First-principles data

| formula | space group | system | method | remark | result |
|---|---|---|---|---|---|
| Al2S2Te | I41md | - | HSE06 hybrid DFT | - | theoretical bandgap energy 3.6 eV |
| Rb2LiSbCl6 | Fm-3m | - | r2SCAN+rVV10 | - | conduction-band effective mass 0.73 m₀ |
| Sr4Zr3O10 | I4/mmm | electrons | HSE06+SOC | - | peak relaxation-time-normalized power factor at 600 K with S at least 100 μV K⁻¹ in absolute value 14 ×10¹⁰ W/(m K² s); peak relaxation-time-normalized power factor at 900 K with S at least 100 μV K⁻¹ in absolute value 26 ×10¹⁰ W/(m K² s) |
| CaFe2O4-type SrY2O4 | - | N_O center, site 4c at 0.29 0.25 0.82 | r2SCAN with HSE06 band edges | further charges may be stable | zero-phonon transition energy for electron capture by the q = 0 defect 3.15 eV |
| La5MgCu4 | P4/mmm | - | r2SCAN meta-GGA | metallic, and in good metals electrons carry most of the heat | bulk modulus divided by modulus of rigidity 2.58; longitudinal elastic wave velocity (v_l) 3.43 km s⁻¹; transverse speed of sound 1.73 km s⁻¹; Debye sound velocity v_D 1.94 km s⁻¹; Debye temperature 196 K; minimum lattice thermal conductivity 0.44 W/(m K) |
| CaPdAl | Pbcm | - | r2SCAN meta-GGA | - | Ca-site V_zz -2.54 ×10²¹ V/m²; quadrupole asymmetry parameter for calcium 0.45; absolute value of eQV_zz/h at the calcium nucleus 2.51 MHz; highest NQR transition frequency for Ca 0.527 MHz; Al-site V_zz -2.20 ×10²¹ V/m²; quadrupole asymmetry parameter for aluminum 0.46 |
| KCaI3 | Cmcm | - | r2SCAN+rVV10 | - | K-site V_zz 0.42 ×10²¹ V/m²; quadrupole asymmetry parameter for potassium 0.10; absolute value of eQV_zz/h at the potassium nucleus 0.618 MHz; highest NQR transition frequency for K 0.310 MHz; Ca-site V_zz 0.38 ×10²¹ V/m²; quadrupole asymmetry parameter for calcium 0.59 |
| ZnAl5 | P4/mmm | - | r2SCAN meta-GGA | - | photon-energy span of the hyperbolic band 0.00 eV; C* value in CIELAB colour space 1; CIELAB L* 95; red–green coordinate a* -1; b* value -1; lowest plasma energy ħω_p over all polarisations 10.36 eV |
| NaLiIn2Te4 | I-4 | - | r2SCAN meta-GGA | - | volume 36 A^3/atom |
| TiN | P-6m2 | - | PET-OMat-S (machine-learned potential) | without LO-TO splitting | highest Γ-point phonon frequency 524 cm^-1 |
| CaMnCl4 | P2/m | - | r2SCAN+rVV10 | - | heat of formation -2.2 eV per atom |
| Ti4TaC5 | I4/m | - | r2SCAN meta-GGA | - | Ti-projected ⟨ω_ph⟩ 296 cm^-1; Ta-projected ⟨ω_ph⟩ 164 cm^-1; C-projected ⟨ω_ph⟩ 598 cm^-1 |